monoclinic AlTa (P2₁/m) by r2SCAN meta-GGA -> unscreened free-carrier plasma energy ħω_p 4.39 eV, minimum unscreened plasma energy over polarizations 3.70 eV, lowest plasmon energy ħω_pl 18.52 eV, total solar absorptance of an opaque surface 45 %, visible light transmission (VLT) through a 10 nm film 23 %, width of the hyperbolic region 0.00 eV
tetragonal Ni₂PdZn₃ (P4/mmm) by r2SCAN meta-GGA -> unscreened free-carrier plasma energy ħω_p 6.39 eV, minimum unscreened plasma energy over polarizations 5.76 eV, lowest plasmon energy ħω_pl 12.41 eV, localised surface plasmon Q factor (−ε_1/ε_2) for 633 nm light 0.52, total solar absorptance of an opaque surface 36 %, visible light transmission (VLT) through a 10 nm film 34 %
tetragonal Ge₃IrLa (I4mm) by r2SCAN meta-GGA -> unscreened free-carrier plasma energy ħω_p 3.80 eV, minimum unscreened plasma energy over polarizations 3.60 eV, lowest plasmon energy ħω_pl 15.83 eV, total solar absorptance of an opaque surface 46 %, visible light transmission (VLT) through a 10 nm film 21 %, width of the hyperbolic region 0.00 eV
monoclinic AlAu₁₁Ca (C2/m) by r2SCAN meta-GGA -> unscreened free-carrier plasma energy ħω_p 5.20 eV, minimum unscreened plasma energy over polarizations 4.42 eV, localised surface plasmon Q factor (−ε_1/ε_2) for 633 nm light 1.1, total solar absorptance of an opaque surface 29 %, visible light transmission (VLT) through a 10 nm film 35 %, width of the hyperbolic region 0.00 eV
trigonal Ga₆RuSr₂ (P-3m1) by r2SCAN meta-GGA -> unscreened free-carrier plasma energy ħω_p 3.43 eV, minimum unscreened plasma energy over polarizations 3.26 eV, lowest plasmon energy ħω_pl 13.38 eV, localised surface plasmon Q factor (−ε_1/ε_2) for 633 nm light 0.52, total solar absorptance of an opaque surface 34 %, visible light transmission (VLT) through a 10 nm film 25 %
trigonal GaSb₆Zr₁₀ (P-31m) by r2SCAN meta-GGA -> unscreened free-carrier plasma energy ħω_p 2.47 eV, minimum unscreened plasma energy over polarizations 1.86 eV, lowest plasmon energy ħω_pl 17.29 eV, total solar absorptance of an opaque surface 46 %, visible light transmission (VLT) through a 10 nm film 28 %, width of the hyperbolic region 0.00 eV
monoclinic Al₃Au₇Ca₂ (P2/m) by r2SCAN meta-GGA -> unscreened free-carrier plasma energy ħω_p 5.58 eV, minimum unscreened plasma energy over polarizations 4.79 eV, lowest plasmon energy ħω_pl 10.64 eV, localised surface plasmon Q factor (−ε_1/ε_2) for 633 nm light 1.5, total solar absorptance of an opaque surface 27 %, visible light transmission (VLT) through a 10 nm film 44 %
hexagonal Fe₃Si₂Sr (P6₃/mmc) by r2SCAN meta-GGA -> unscreened free-carrier plasma energy ħω_p 4.39 eV, minimum unscreened plasma energy over polarizations 1.28 eV, lowest plasmon energy ħω_pl 15.47 eV, localised surface plasmon Q factor (−ε_1/ε_2) for 633 nm light 0.34, total solar absorptance of an opaque surface 46 %, visible light transmission (VLT) through a 10 nm film 41 %
tetragonal GaRh₃Sc₄ (P4/mmm) by r2SCAN meta-GGA -> unscreened free-carrier plasma energy ħω_p 3.95 eV, minimum unscreened plasma energy over polarizations 3.81 eV, lowest plasmon energy ħω_pl 12.39 eV, localised surface plasmon Q factor (−ε_1/ε_2) for 633 nm light 0.23, total solar absorptance of an opaque surface 43 %, visible light transmission (VLT) through a 10 nm film 37 %
La3As2Se (Immm) by r2SCAN+rVV10 -> unscreened free-carrier plasma energy ħω_p 3.69 eV, minimum unscreened plasma energy over polarizations 3.61 eV, lowest plasmon energy ħω_pl 1.21 eV, photon-energy span of the clear window above the plasmon 0.51 eV, total solar absorptance of an opaque surface 64 %, visible light transmission (VLT) through a 10 nm film 52 %
Ti2Pd9Te (P4/mmm) by r2SCAN meta-GGA -> unscreened free-carrier plasma energy ħω_p 3.13 eV, minimum unscreened plasma energy over polarizations 2.03 eV, total solar absorptance of an opaque surface 39 %, visible light transmission (VLT) through a 10 nm film 13 %, width of the hyperbolic region 0.00 eV, mean ε2 over 800–2500 nm (interband only, no Drude term) 35
Sr2Pt2Al (C2/c) by r2SCAN meta-GGA -> unscreened free-carrier plasma energy ħω_p 2.20 eV, minimum unscreened plasma energy over polarizations 1.68 eV, lowest plasmon energy ħω_pl 10.40 eV, localised surface plasmon Q factor (−ε_1/ε_2) for 633 nm light 0.22, total solar absorptance of an opaque surface 42 %, visible light transmission (VLT) through a 10 nm film 31 %
tetragonal Mg₅Si₃ (P4/ncc) by r2SCAN meta-GGA -> unscreened free-carrier plasma energy ħω_p 3.12 eV, minimum unscreened plasma energy over polarizations 2.14 eV, lowest plasmon energy ħω_pl 14.21 eV, total solar absorptance of an opaque surface 44 %, visible light transmission (VLT) through a 10 nm film 15 %, width of the hyperbolic region 0.00 eV
monoclinic LaNi₂Sb₂ (C2/m) by r2SCAN meta-GGA -> unscreened free-carrier plasma energy ħω_p 3.99 eV, minimum unscreened plasma energy over polarizations 3.55 eV, lowest plasmon energy ħω_pl 14.87 eV, total solar absorptance of an opaque surface 48 %, visible light transmission (VLT) through a 10 nm film 32 %, width of the hyperbolic region 0.00 eV
cubic Cu₃F₁₂LaLi₄ (Im-3) by r2SCAN+U -> unscreened free-carrier plasma energy ħω_p 0.15 eV, lowest plasmon energy ħω_pl 22.53 eV, interband absorption onset energy 7.65 eV, total solar absorptance of an opaque surface 94 %, visible light transmission (VLT) through a 10 nm film 99 %, mean ε2 over 800–2500 nm (interband only, no Drude term) 0.00
hexagonal Al₂Hf₆Zn (P-62m) by r2SCAN meta-GGA -> unscreened free-carrier plasma energy ħω_p 3.99 eV, minimum unscreened plasma energy over polarizations 1.72 eV, lowest plasmon energy ħω_pl 15.99 eV, localised surface plasmon Q factor (−ε_1/ε_2) for 633 nm light 0.00, total solar absorptance of an opaque surface 43 %, visible light transmission (VLT) through a 10 nm film 21 %
Sc3Te2S2 (C2/m) by r2SCAN meta-GGA -> unscreened free-carrier plasma energy ħω_p 2.77 eV, minimum unscreened plasma energy over polarizations 2.16 eV, lowest plasmon energy ħω_pl 1.10 eV, photon-energy span of the clear window above the plasmon 0.07 eV, total solar absorptance of an opaque surface 67 %, visible light transmission (VLT) through a 10 nm film 48 %
orthorhombic Ga₃Pd₂Sr (Cmcm) by r2SCAN meta-GGA -> unscreened free-carrier plasma energy ħω_p 4.21 eV, minimum unscreened plasma energy over polarizations 3.56 eV, lowest plasmon energy ħω_pl 12.88 eV, localised surface plasmon Q factor (−ε_1/ε_2) for 633 nm light 0.04, total solar absorptance of an opaque surface 41 %, visible light transmission (VLT) through a 10 nm film 26 %
tetragonal GaMg₂RhSr (P4/mmm) by r2SCAN meta-GGA -> unscreened free-carrier plasma energy ħω_p 3.63 eV, minimum unscreened plasma energy over polarizations 3.42 eV, lowest plasmon energy ħω_pl 11.42 eV, total solar absorptance of an opaque surface 57 %, visible light transmission (VLT) through a 10 nm film 35 %, width of the hyperbolic region 0.00 eV
monoclinic BaInRh (C2/m) by r2SCAN meta-GGA -> unscreened free-carrier plasma energy ħω_p 3.13 eV, minimum unscreened plasma energy over polarizations 2.06 eV, lowest plasmon energy ħω_pl 9.63 eV, localised surface plasmon Q factor (−ε_1/ε_2) for 633 nm light 0.19, total solar absorptance of an opaque surface 45 %, visible light transmission (VLT) through a 10 nm film 36 %
orthorhombic Al₅SiZr₂ (Pbam) by r2SCAN meta-GGA -> unscreened free-carrier plasma energy ħω_p 5.46 eV, minimum unscreened plasma energy over polarizations 5.35 eV, lowest plasmon energy ħω_pl 16.68 eV, localised surface plasmon Q factor (−ε_1/ε_2) for 633 nm light 0.61, total solar absorptance of an opaque surface 31 %, visible light transmission (VLT) through a 10 nm film 31 %
tetragonal HoNi₂Si₂ (I4/mmm) by r2SCAN meta-GGA -> unscreened free-carrier plasma energy ħω_p 5.13 eV, minimum unscreened plasma energy over polarizations 4.62 eV, lowest plasmon energy ħω_pl 17.13 eV, localised surface plasmon Q factor (−ε_1/ε_2) for 633 nm light 0.18, total solar absorptance of an opaque surface 42 %, visible light transmission (VLT) through a 10 nm film 43 %
orthorhombic PdPt₅Ti₂ (Pbam) by r2SCAN meta-GGA -> unscreened free-carrier plasma energy ħω_p 2.47 eV, lowest plasmon energy ħω_pl 21.96 eV, total solar absorptance of an opaque surface 39 %, visible light transmission (VLT) through a 10 nm film 8 %, width of the hyperbolic region 0.00 eV, mean ε2 over 800–2500 nm (interband only, no Drude term) 30
Ruddlesden–Popper Eu₂Na₂O₁₀Ti₃ by r2SCAN meta-GGA -> unscreened free-carrier plasma energy ħω_p 0.75 eV, minimum unscreened plasma energy over polarizations 0.05 eV, lowest plasmon energy ħω_pl 12.56 eV, total solar absorptance of an opaque surface 86 %, visible light transmission (VLT) through a 10 nm film 94 %, width of the hyperbolic region 0.00 eV